Simulation summary

LaMn2CmO6 (Pmc21)
functional: r2SCAN+U shifted to the HSE06 gap
refractive index at 589 nm (along a): 2.47
refractive index at 589 nm (along b): 2.72
refractive index at 589 nm (along c): 2.62

AgSbTe (C2/m), 121Sb Mössbauer spectrum
functional: r2SCAN+rVV10
isomer shift against InSb (Sb): -3.31 mm/s
quadrupole coupling (Sb): 6.45 mm/s
field gradient Vzz (Sb): 14.7 ×10²¹ V/m²
field gradient's asymmetry (Sb): 0.98

sinoite (disilicon dinitride oxide), tantalum-on-silicon substitution, growth conditions giving the lowest defect formation energy
functional: r2SCAN with HSE06 band edges
formation energy with Fermi level in mid gap: 2.60 eV

orthorhombic silicon diarsenide, silicon vacancy defect, lattice site 4h, frac. coords 0.19 0.76 0.5, in the growth limit where the defect forms most readily
functional: r2SCAN+rVV10 with HSE06 band edges
remark: further charges may be stable
formation energy with Fermi level at valence band top (charge 0): 2.52 eV
formation energy with Fermi level at valence band top (charge -1): 2.82 eV
formation energy with Fermi level at valence band top (charge -2): 3.78 eV

RbMoO2(AsO4) (Fddd)
functional: r2SCAN meta-GGA
shear modulus: 21.7 GPa
Young's modulus: 55.2 GPa
Poisson ratio: 0.27
density: 4.03 g/cm³
hydrostatic bulk modulus: 37.4 GPa
universal anisotropy index: 0.80

CsLiNpBr6 (P-31c)
functional: r2SCAN+U
nearest neighbours (Li–Br): 2.77 Å
nearest neighbours (Np–Br): 2.78 Å
nearest neighbours (Cs–Br): 3.64 Å

CeYbAl2O6 (Imm2)
functional: r2SCAN+U
electrons per atom (filled shells, Ce 5d): 1.3
band centre from the Fermi level (filled shells, Ce 5d): -4.69 eV
electrons per atom (filled shells, Ce 4f): 1.1
band centre from the Fermi level (filled shells, Ce 4f): -0.88 eV
electrons per atom (filled shells, Yb 5d): 1.0
band centre from the Fermi level (filled shells, Yb 5d): -4.54 eV

C14H21BrO3 (P21)
functional: r2SCAN+rVV10 shifted to the HSE06 gap
refractive index at 589 nm (at 41° from a): 1.65
refractive index at 589 nm (along b): 1.69
refractive index at 589 nm (at 26° from c): 1.74

NdCuOTe (P4/nmm), mobile electrons
functional: r2SCAN + spin-orbit coupling
Seebeck coefficient at 600 K (doping 1e+18 per cm³): -707 μV/K
Seebeck coefficient at 600 K (doping 1e+19 per cm³): -509 μV/K
Seebeck coefficient at 600 K (doping 1e+20 per cm³): -312 μV/K
Seebeck coefficient at 600 K (doping 1e+21 per cm³): -130 μV/K

Tl2VBr4 (Pbam)
functional: HSE06 hybrid DFT
theoretical band gap: 1.96 eV

ordered Hf0.875Ti0.125O2 (P1)
functional: r2SCAN meta-GGA
band edge's slope at 300 K (valence edge at a fixed lattice): 0.39 meV/K
band edge's zero point shift (valence edge at a fixed lattice): 261 meV
band edge's shift at 300 K (valence edge at a fixed lattice): 322 meV

LaPd4Al3 (C2/m)
functional: r2SCAN meta-GGA
formation energy: -0.91 eV per atom

CsKCAs2 (Cm), 3 + 3 superlattice
functional: DFT (PBEsol)
remark: doubtful
hole mass (harmonic mean over directions): 1.055 m_e

PdSe2/TiNBr van der Waals heterostructure
functional: r2SCAN+rVV10
remark: unreliable, as it has next to no gap
binding energy: 11.64 meV/Å²
spacing: 3.331 Å
interface dipole: -0.067 eV

TiFeGa5 (P4/mmm)
functional: r2SCAN meta-GGA
Neel temperature: 579 K
mean field temperature: 787 K
Curie Weiss temperature: -489 K
magnon bandwidth: 315 meV
fastest magnon speed: 130 km/s
slowest magnon speed: 100 km/s

ZrNBr/PbI2 van der Waals heterostructure
functional: HSE06 with r2SCAN's spin-orbit shift
theoretical lower sheet's gap: 2.54 eV
theoretical upper sheet's gap: 2.58 eV

Ca3Co4Sn13 (Pm-3n)
functional: r2SCAN meta-GGA
remark: without LO-TO splitting
highest zone-center phonon frequency: 223 cm⁻¹

P63/mmc WSe2(0001) on Pnma SnS(100)
functional: r2SCAN+rVV10
work of separation: 0.372 J/m²
shortest distance across: 3.46 Å
interface dipole: 0.0555 eV

ordered Ta0.5Nb0.5Au (Cmm2)
functional: r2SCAN meta-GGA
states at Fermi level with spin-orbit coupling: 0.65 per eV per atom

hexagonal Co(0001) on top of TiGa3(101)
functional: r2SCAN+rVV10
work of separation: 3.43 J/m²
shortest distance across: 2.29 Å
contact potential: 0.556 eV

sodium diselenide (P63/mmc)
functional: HSE06 + spin-orbit coupling
undoped carriers of each sign (900 K): 2.5e+16 per cm³

Sn2Ge4Te7 (R-3m)
functional: r2SCAN+rVV10
states at the Fermi level per eV per atom of its element (Sn 5s): 0.33
states at the Fermi level per eV per atom of its element (Sn 5p): 0.084
states at the Fermi level per eV per atom of its element (Ge 4s): 0.13
states at the Fermi level per eV per atom of its element (Ge 4p): 0.097
states at the Fermi level per eV per atom of its element (Te 5s): 0.011
states at the Fermi level per eV per atom of its element (Te 5p): 0.47

Mn13Fe11O32 (P-1)
functional: r2SCAN+U with the gap of HSE06, with independent particles
film's extinction coefficient k at 248 nm: 0.92
film's refractive index n at 248 nm: 2.22

PtS2 on WSe2
functional: r2SCAN+rVV10 with HSE06 band edges
electron barrier from the lower sheet into the upper: -0.723 eV